With DFT-r2SCAN, we obtain for orthorhombic BaSrAgGe3 (#69) a D(E_F) of 0.14 per eV per atom.
With DFT-r2SCAN, we obtain for monoclinic Ni2PdBi4 (#12) a D(E_F) of 0.44 per eV per atom.
With DFT-r2SCAN, we obtain for TiAuZn4 (P6/mmm) a D(E_F) of 0.42 per eV per atom.
With DFT-r2SCAN, we obtain for tetragonal RhPd3Pt4 (#139) a D(E_F) of 1.49 per eV per atom.